formula, symmetry, functional, result
YRuIrP2, I-4m2, r²SCAN, C11 339 GPa; C12 148 GPa; C13 114 GPa; C33 300 GPa; C44 88.9 GPa; C66 154 GPa
FePd₄Zn, P4/mmm, r²SCAN, C11 225 GPa; C12 122 GPa; C13 159 GPa; C33 199 GPa; C44 86.8 GPa; C66 61.3 GPa
Zr₂FeH₅, P4/ncc, r²SCAN, C11 235 GPa; C12 79.6 GPa; C13 90.6 GPa; C33 248 GPa; C44 82.8 GPa; C66 69.9 GPa
BaSr₃Ag, Pm-3m, r²SCAN, C11 29.0 GPa; C12 9.1 GPa; C44 8.3 GPa